Computed values

Calculations on MnYS₃ (space group Pnma) (temp. 600 K) with DFT (r2SCAN) yield a force from third-order IFCs as % of that from second-order IFCs at classical thermal displacements of 26, a percentage contribution of four-phonon processes to the scattering of heat-carrying phonons of 17 and a 100 × κC/(κP + κC) of 39. Calculations on double perovskite WMgGdNaO₆ (temp. 300 K) with DFT (r2SCAN) yield a force from third-order IFCs as % of that from second-order IFCs at classical thermal displacements of 15, a percentage contribution of four-phonon processes to the scattering of heat-carrying phonons of 4 and a 100 × κC/(κP + κC) of 10. Calculations on SrSiF (space group R-3m) (at 600 K) with DFT (r2SCAN) yield a force from third-order IFCs as % of that from second-order IFCs at classical thermal displacements of 28, a percentage contribution of four-phonon processes to the scattering of heat-carrying phonons of 11 and a 100 × κC/(κP + κC) of 4. Calculations on ordered CrTeBr₀.₅Cl₀.₅ (space group Pmm2) (temp. 300 K) with r2SCAN+rVV10 yield a force from third-order IFCs as % of that from second-order IFCs at classical thermal displacements of 19, a percentage contribution of four-phonon processes to the scattering of heat-carrying phonons of 9 and a 100 × κC/(κP + κC) of 1. Calculations on orthorhombic YF3 (space group Pnma) (at 300 K) with DFT (r2SCAN) yield a force from third-order IFCs as % of that from second-order IFCs at classical thermal displacements of 15, a percentage contribution of four-phonon processes to the scattering of heat-carrying phonons of 6 and a 100 × κC/(κP + κC) of 12. Calculations on Ba₂HBr₂F (space group P-4m2) (temp. 600 K) with r2SCAN+rVV10 yield a force from third-order IFCs as % of that from second-order IFCs at classical thermal displacements of 29, a percentage contribution of four-phonon processes to the scattering of heat-carrying phonons of 25 and a 100 × κC/(κP + κC) of 11. Calculations on Si₂BAs (space group I-42d) (temp. 300 K) with DFT (r2SCAN) yield a force from third-order IFCs as % of that from second-order IFCs at classical thermal displacements of 13, a percentage contribution of four-phonon processes to the scattering of heat-carrying phonons of 4 and a 100 × κC/(κP + κC) of 0.00. Calculations on V₂CaO₅ (space group Pmmn) (temp. 600 K) with r2SCAN+U yield a force from third-order IFCs as % of that from second-order IFCs at classical thermal displacements of 22, a percentage contribution of four-phonon processes to the scattering of heat-carrying phonons of 14 and a 100 × κC/(κP + κC) of 14. With DFT (r2SCAN), we obtain for Cu₂CaO₄ (space group I4₁/a) (temp. 600 K) a force from third-order IFCs as % of that from second-order IFCs at classical thermal displacements of 22, a percentage contribution of four-phonon processes to the scattering of heat-carrying phonons of 7 and a 100 × κC/(κP + κC) of 6. With r2SCAN+U, we obtain for mullite-type Mn₂YO₅ (temp. 300 K) a force from third-order IFCs as % of that from second-order IFCs at classical thermal displacements of 13, a percentage contribution of four-phonon processes to the scattering of heat-carrying phonons of 3 and a 100 × κC/(κP + κC) of 4. With DFT (r2SCAN), we obtain for body-centered cubic Mo (temp. 300 K) a force from third-order IFCs as % of that from second-order IFCs at classical thermal displacements of 9, a percentage contribution of four-phonon processes to the scattering of heat-carrying phonons of 6 and a 100 × κC/(κP + κC) of 0.00. With DFT (r2SCAN), we obtain for CrCuTeO₆ (space group P4₂nm) (temp. 300 K) a force from third-order IFCs as % of that from second-order IFCs at classical thermal displacements of 15, a percentage contribution of four-phonon processes to the scattering of heat-carrying phonons of 6 and a 100 × κC/(κP + κC) of 3. With r2SCAN+U, we obtain for huntite-type LaFe₃B₄O₁₂ (temp. 600 K) a force from third-order IFCs as % of that from second-order IFCs at classical thermal displacements of 19, a percentage contribution of four-phonon processes to the scattering of heat-carrying phonons of 27 and a 100 × κC/(κP + κC) of 36. With DFT (r2SCAN), we obtain for Ba₂Ge (space group Pnma) (temp. 300 K) a force from third-order IFCs as % of that from second-order IFCs at classical thermal displacements of 21, a percentage contribution of four-phonon processes to the scattering of heat-carrying phonons of 10 and a 100 × κC/(κP + κC) of 15. With r2SCAN+U, we obtain for LuMoO4 (space group C2/c) (at 600 K) a force from third-order IFCs as % of that from second-order IFCs at classical thermal displacements of 21, a percentage contribution of four-phonon processes to the scattering of heat-carrying phonons of 9 and a 100 × κC/(κP + κC) of 16. With DFT (r2SCAN), we obtain for MgGeAs2 (space group I-42d) (at 600 K) a force from third-order IFCs as % of that from second-order IFCs at classical thermal displacements of 25, a percentage contribution of four-phonon processes to the scattering of heat-carrying phonons of 17 and a 100 × κC/(κP + κC) of 2. With DFT (r2SCAN), we obtain for Cr₂Ba₃S₆ (space group R-3c) (temp. 600 K) a force from third-order IFCs as % of that from second-order IFCs at classical thermal displacements of 26, a percentage contribution of four-phonon processes to the scattering of heat-carrying phonons of 9 and a 100 × κC/(κP + κC) of 23. With r2SCAN+U, we obtain for PdMnAgO₄ (space group Imma) (temp. 600 K) a force from third-order IFCs as % of that from second-order IFCs at classical thermal displacements of 23, a percentage contribution of four-phonon processes to the scattering of heat-carrying phonons of 12 and a 100 × κC/(κP + κC) of 18. With DFT (r2SCAN), we obtain for PdSi4P4 (space group P1) (at 300 K) a force from third-order IFCs as % of that from second-order IFCs at classical thermal displacements of 16, a percentage contribution of four-phonon processes to the scattering of heat-carrying phonons of 3 and a 100 × κC/(κP + κC) of 1. Calculations on SnSr₆O₈ (space group Fm-3m) (temp. 300 K) with DFT (r2SCAN) yield a force from third-order IFCs as % of that from second-order IFCs at classical thermal displacements of 18, a percentage contribution of four-phonon processes to the scattering of heat-carrying phonons of 5 and a 100 × κC/(κP + κC) of 6. With r2SCAN+rVV10, we obtain for Rb₂SiAs₂ (space group Ibam) (temp. 600 K) a force from third-order IFCs as % of that from second-order IFCs at classical thermal displacements of 30, a percentage contribution of four-phonon processes to the scattering of heat-carrying phonons of 16 and a 100 × κC/(κP + κC) of 16. With DFT (r2SCAN), we obtain for Zn3GaCr8S16 (space group R3m) (at 600 K) a force from third-order IFCs as % of that from second-order IFCs at classical thermal displacements of 24, a percentage contribution of four-phonon processes to the scattering of heat-carrying phonons of 8 and a 100 × κC/(κP + κC) of 6. With DFT (r2SCAN), we obtain for GaScBa₂O₅ (space group Imma) (temp. 600 K) a force from third-order IFCs as % of that from second-order IFCs at classical thermal displacements of 24, a percentage contribution of four-phonon processes to the scattering of heat-carrying phonons of 22 and a 100 × κC/(κP + κC) of 33. Calculations on V₄MgS₈ (space group F-43m) (temp. 300 K) with DFT (r2SCAN) yield a force from third-order IFCs as % of that from second-order IFCs at classical thermal displacements of 16, a percentage contribution of four-phonon processes to the scattering of heat-carrying phonons of 3 and a 100 × κC/(κP + κC) of 2.